Task: estimate the r2SCAN, harmonic, at constant volume result for O1 S1 Zr1 (P213).
Answer: lattice specific heat at 298 K in the harmonic approximation (r2SCAN) 61.5 J/(mol K)

Q: What does r2SCAN, harmonic, at constant volume give for In1 Nb6 Si1 (F4132)?
A: The lattice specific heat at 298 K in the harmonic approximation (r2SCAN) is 188.8 J/(mol K).

Q: What does r2SCAN, harmonic, at constant volume give for Al6 Fe1 Ga2 (P-62m)?
A: The lattice specific heat at 298 K in the harmonic approximation (r2SCAN) is 203.4 J/(mol K).

Task: estimate the r2SCAN+rVV10, harmonic, at constant volume result for Ba3 Cl3 P1 (Pm-3m).
Answer: lattice specific heat at 298 K in the harmonic approximation (r2SCAN) 169.4 J/(mol K)

Task: estimate the r2SCAN, harmonic, at constant volume result for Ge4 Ni6 Tb1 (P-6m2).
Answer: lattice specific heat at 298 K in the harmonic approximation (r2SCAN) 256 J/(mol K)

Q: What does r2SCAN, harmonic, at constant volume give for Al1 Be1 Cu1 S7 Si2 (P31)?
A: The lattice specific heat at 298 K in the harmonic approximation (r2SCAN) is 246 J/(mol K).

Task: estimate the r2SCAN+rVV10, harmonic, at constant volume result for Ba1 O3 Th1 (R3c).
Answer: lattice specific heat at 298 K in the harmonic approximation (r2SCAN) 109.5 J/(mol K)

Task: estimate the r2SCAN+rVV10, harmonic, at constant volume result for Hg2ZnSe3 (Cc).
Answer: lattice specific heat at 298 K in the harmonic approximation (r2SCAN) 144.6 J/(mol K)

Q: What does r2SCAN+rVV10, harmonic, at constant volume give for Ru1 Se1 Te1 (P213) (element: Te)?
A: The lattice specific heat at 298 K in the harmonic approximation (r2SCAN) is 69.6 J/(mol K).

Q: What does r2SCAN+rVV10, harmonic, at constant volume give for Ti2PbC MAX phase?
A: The lattice specific heat at 298 K in the harmonic approximation (r2SCAN) is 82.4 J/(mol K).

Task: estimate the r2SCAN, harmonic, at constant volume result for Mn2CoAl2B2 (Cmmm).
Answer: lattice specific heat at 298 K in the harmonic approximation (r2SCAN) 134.4 J/(mol K)

Task: estimate the r2SCAN, harmonic, at constant volume result for BaIn2Te4 (Cccm).
Answer: lattice specific heat at 298 K in the harmonic approximation (r2SCAN) 170.8 J/(mol K)